Computed values

Q: What does DFT (r2SCAN) give for NaPd2H5 (space group Cmmm, orthorhombic)?
A: The total magnetic moment per formula unit is 0.00 μB.

Task: estimate the r²SCAN+rVV10 result for TlBr3 (space group R-3m).
Answer: total magnetic moment per formula unit 0.00 μB